crystal & symmetry & system & method & phonon thermal conductivity [W m-1 K-1] & κ$_L$ (isotopically pure) [W m-1 K-1] & lattice thermal conductivity of a polycrystal with 100 nm grains [W m-1 K-1] & phononic thermal diffusivity [mm²/s] & isochoric volumetric heat capacity [MJ/(m³ K)] & heat-capacity-weighted mean anharmonic linewidth relative to frequency (%) \\
\hline
Sr$_5$CaSe$_6$ & C2/m & at 300 K & r2SCAN+rVV10 & 8.7 & 9.0 & 5.6 & 6.4 & 1.35 & 0.74 \\